* Mg2AuGa3 [Pmm2]: HSE12+SOC volume of the conventional unit cell (Z = 1) 110.6 Å³
* B3 aluminium phosphide: PBEsol volume of the conventional unit cell (8 atoms) 163.8 Å³
* Cd₂AgSn [F4̄3m]: PBEsol volume of the conventional unit cell 344.2 Å³, number of atoms in the cell 16, volume per atom 21.51 Å³
* YGa2AlN4 [R3m]: SevenNet-l3i5 (machine-learned potential) volume of the conventional unit cell (hexagonal axes) 254.6 Å³, number of atoms in the cell 24
* Y₂CoPt [P4/mmm]: LDA volume of the conventional unit cell 74.35 Å³, number of atoms in the cell 4
* Hf₂ZrTiO₈ [Imm2]: PBEsol volume of the conventional unit cell 286.5 Å³, number of formula units Z 2
* AuSnTeSe [R3m]: PBE volume of the conventional unit cell (hexagonal axes, Z = 3) 306.3 Å³
* Rb₄BrF₃ [Pm3̄m]: PET-OMAD-S (machine-learned potential) volume of the conventional unit cell 228.4 Å³, number of formula units Z 1
* Th₁₁Ru₁₂C₁₈ [I4̄3m]: r2SCAN volume of the conventional unit cell (82 atoms) 1260 Å³
* SnPbSi [Cm]: PET-OMAD-S (machine-learned potential) volume of the conventional unit cell (12 atoms) 372.6 Å³
* Ca₂Pt₃Zn [R3̄m]: HSE12s volume of the conventional unit cell (hexagonal axes) 333.8 Å³, number of atoms in the cell 18, volume per atom 18.55 Å³
* Mg₂O(CN₂) [C2/m]: r²SCAN+rVV10 volume of the conventional unit cell (156 atoms) 1582 Å³
* ordered Mg₀.₈Zn₀.₂O [I4/mmm]: PBE volume of the conventional unit cell 194.2 Å³, number of atoms in the cell 20
* SrLa₈Co₄ [I4/m]: r2SCAN volume of the conventional unit cell 829.1 Å³, number of atoms in the cell 26
* ZrTiC [R3m]: PBE volume of the conventional unit cell (hexagonal axes, 9 atoms) 137.7 Å³, volume per atom 15.30 Å³
* silicon-I: r²SCAN+rVV10 volume of the conventional unit cell (8 atoms) 160.2 Å³
* HfZrV₂H₈ [R3̄m]: PET-OMat-S (machine-learned potential) volume of the conventional unit cell (hexagonal axes) 277.3 Å³, number of formula units Z 3, volume per atom 7.702 Å³
* CoPd₄Cu₃ [Im3̄m]: r2SCAN volume of the conventional unit cell 212.6 Å³, number of atoms in the cell 16
* Sb₂TeS₂ [R3m]: rev-vdW-DF2 volume of the conventional unit cell (hexagonal axes) 402.4 Å³, number of atoms in the cell 15, volume per atom 26.83 Å³
* AlB2-type yttrium diboride [P6/mmm]: SCAN volume of the conventional unit cell (3 atoms) 36.23 Å³
* HfTa₂W₄ [R3̄m]: PBEsol volume of the conventional unit cell (hexagonal axes) 2215 Å³, number of formula units Z 18, volume per atom 17.58 Å³
* Mg₂SnSiO₆ [R3]: rigid-ion Morse (force field) volume of the conventional unit cell (hexagonal axes, 30 atoms) 309.5 Å³
* Nd₃UO₆Cl₃ [P6₃/m]: r2SCAN volume of the conventional unit cell 425.9 Å³, number of atoms in the cell 26
* CsKSe [Pnma]: r2SCAN volume of the conventional unit cell 465.4 Å³, number of formula units Z 4
* Th2SbPTe2 [P-4m2]: SevenNet-0 (machine-learned potential) volume of the conventional unit cell (Z = 1) 168.2 Å³, volume per atom 28.03 Å³
* MnNb5Ge2 [P-4m2]: PET-OMat-S (machine-learned potential) volume of the conventional unit cell 130.8 Å³, number of formula units Z 1, volume per atom 16.35 Å³
* PdAg3 [P-6m2]: CHGNet 0.3.0 (machine-learned potential) volume of the conventional unit cell (4 atoms) 68.90 Å³
* Rb₂BaSnO₄ [I4̄]: r2SCAN volume of the conventional unit cell 366.2 Å³, number of formula units Z 2
* cubic tin(II) telluride: MS1 volume of the conventional unit cell (8 atoms) 253.6 Å³, volume per atom 31.71 Å³
* Pt3Cu [P4/mmm]: MEAM (force field) volume of the conventional unit cell (Z = 1) 57.13 Å³
* AlB2-type magnesium diboride: r2SCAN volume of the conventional unit cell 28.65 Å³, number of formula units Z 1
* TiMoNi [I4mm]: vdW-DF3-opt2 volume of the conventional unit cell 83.08 Å³, number of formula units Z 2